Simulation summary

Calculations on fcc Al (111) grown on hexagonal BN (0001) with r2SCAN+rVV10 (remark: this method failed a lab check: work of separation) yield a work of interfacial separation of 0.34 J/m2. Calculations on chalcopyrite AgAlTe2 (110) grown on chalcopyrite AgGaTe2 (110) with r2SCAN+rVV10 yield a work of interfacial separation of 0.840 J/m2, a minimum atom–atom distance between film and substrate of 2.62 angstrom and a dipole-induced potential shift at the interface of 0.0297 eV. Calculations on hexagonal ScTe (10-10) grown on rhombohedral AlF3 (0001) with r2SCAN+rVV10 (remark: this method failed a lab check: work of separation) yield a work of interfacial separation of 0.60 J/m2. Calculations on the interface between Pb (001) and N-terminated TaN (11−21) (ε-TaN type) with r2SCAN+rVV10 yield a work of separation (WoS) of 1.13 J/m2, an effective work of adhesion min(W_sep, 2γ_metal) of 0.93 J/m2, a θc of 0 degrees and a metal–substrate distance of 2.03 angstrom.